First-principles data

compound, symmetry, functional, formation energy [eV per atom], experiment
Rb4LiGaO4, "I222, orthorhombic", r²SCAN, -1.7, -
Hf2TiC2F2, "R-3m, rhombohedral", r2SCAN+rVV10, -2.0, -
SrW2O7, I4/mmm, r²SCAN, -2.5, -
Co3NiAl4, Im-3m, GGA-PBEsol, -0.6, -
Ga2HfI6, "P2_1/c, monoclinic", r2SCAN+rVV10, -0.7, -
TlAuS2, "Pnnm, orthorhombic", r²SCAN, -0.2, -
Y3Os8B6, "Fmmm, orthorhombic", GGA-PBE, -0.4, -
pyrite-type nickel disulfide, "Pa-3, cubic", r²SCAN, -0.4, formation enthalpy -131.4 kJ/mol (298 K)